Compound & Space group & Method & Result \\
\hline
AuCu$_2$Sn & P-6m2 & PW91 & unit-cell volume (Z = 1) 73.03 Å³ \\
LaCuCmO$_4$ & I4mm & r²SCAN & unit-cell volume (14 atoms) 193.5 Å³ \\
PdSiTe & F-43m & AM05 & unit-cell volume 248.3 Å³; number of atoms in the cell 12 \\
NbTiN$_2$ & P4/mmm & PBEsol & unit-cell volume (4 atoms) 39.73 Å³ \\
MgTaZnSn & P-1 & r²SCAN & unit-cell volume (4 atoms) 72.12 Å³ \\
BaP$_2$O$_6$ & P1 & r²SCAN & unit-cell volume 137.2 Å³; number of atoms in the cell 9 \\
Mg$_3$HgTe$_4$ & P-43m & TM & unit-cell volume 268.0 Å³; number of atoms in the cell 8 \\
PtCuAl2 & Fm-3m & PET-OMAD-S (machine-learned potential) & unit-cell volume 218.4 Å³; number of atoms in the cell 16 \\
Nb2Pt & I4/mcm & HSE12 & unit-cell volume 209.5 Å³; number of atoms in the cell 12 \\
Sr$_2$Au$_6$Ge$_3$ & R-3c & r²SCAN & unit-cell volume (hexagonal axes, Z = 6) 1397 Å³; volume per atom 21.16 Å³ \\
W$_2$Ta & P-3m1 & EAM (force field) & unit-cell volume 49.42 Å³; number of atoms in the cell 3; volume per atom 16.47 Å³ \\
Ag$_5$Cu & Cm & MEAM (force field) & unit-cell volume (12 atoms) 192.5 Å³ \\
Hf$_2$Sn$_2$Te$_5$S$_3$ & P1 & rVV10 & unit-cell volume 371.1 Å³; number of atoms in the cell 12 \\
LaNi & Cmcm & CHGNet 0.3.0 (machine-learned potential) & unit-cell volume 183.8 Å³; number of formula units Z 4; volume per atom 22.98 Å³ \\
ZrNBr & R-3m & SCAN+rVV10 & unit-cell volume (hexagonal axes) 337.3 Å³; number of formula units Z 6 \\
NaGd$_4$As$_3$S$_2$ & R-3m & r²SCAN+rVV10 & unit-cell volume (hexagonal axes, Z = 3) 738.0 Å³; volume per atom 24.60 Å³ \\